According to DFT-r2SCAN, Y6Mg23As (space group Fm-3m) has an E_above_hull of 0.0 meV/atom, a cohesive energy E$_c$ of 2.44 eV per atom, a D(E$_F$) of 0.56 per eV per atom, a γ$_{bare}$ of 39.9 mJ/(mol K²) and a calculated density of 2.66 g/cc.
At the DFT-r2SCAN level, GaMnSi (space group No. 139) shows an E_above_hull of 122 meV/atom, a cohesive energy E$_c$ of 3.69 eV per atom, a D(E$_F$) of 0.42 per eV per atom, a γ$_{bare}$ of 2.94 mJ/(mol K²) and a calculated density of 6.40 g/cc.
According to DFT-r2SCAN, Mo$_3$NRh (space group No. 221) has an E_above_hull of 120 meV/atom, a cohesive energy E$_c$ of 5.60 eV per atom, a D(E$_F$) of 0.92 per eV per atom, a γ$_{bare}$ of 10.85 mJ/(mol K²) and a calculated density of 10.01 g/cc.
At the r²SCAN+rVV10 level, PtRhS$_4$ (space group No. 12) shows an E_above_hull of 59 meV/atom, a cohesive energy E$_c$ of 4.50 eV per atom, a D(E$_F$) of 0.27 per eV per atom, a γ$_{bare}$ of 3.78 mJ/(mol K²), a calculated density of 6.85 g/cc and a spin-orbit-corrected formation energy per atom of -0.459 eV per atom.
According to DFT-r2SCAN, AuIrSb$_4$ (space group No. 14) has an E_above_hull of 27 meV/atom, a cohesive energy E$_c$ of 3.71 eV per atom, a D(E$_F$) of 0.16 per eV per atom, a γ$_{bare}$ of 2.22 mJ/(mol K²), a calculated density of 10.33 g/cc and a spin-orbit-corrected formation energy per atom of -0.262 eV per atom.
At the r²SCAN+rVV10 level, AgCuSe2 (space group Immm) shows an E_above_hull of 98 meV/atom, a cohesive energy E$_c$ of 3.23 eV per atom, a D(E$_F$) of 0.30 per eV per atom, a γ$_{bare}$ of 2.84 mJ/(mol K²) and a calculated density of 6.64 g/cc.
According to DFT-r2SCAN, Fe$_{13}$Si$_2$ (space group No. 12) has an E_above_hull of 0.0 meV/atom, a cohesive energy E$_c$ of 4.80 eV per atom, a D(E$_F$) of 0.52 per eV per atom, a γ$_{bare}$ of 18.4 mJ/(mol K²) and a calculated density of 7.53 g/cc.
At the DFT-r2SCAN level, Au$_3$PdSr$_2$ (space group No. 25) shows an E_above_hull of 25 meV/atom, a cohesive energy E$_c$ of 3.73 eV per atom, a D(E$_F$) of 0.35 per eV per atom, a γ$_{bare}$ of 4.86 mJ/(mol K²), a calculated density of 9.64 g/cc and a spin-orbit-corrected formation energy per atom of -0.727 eV per atom.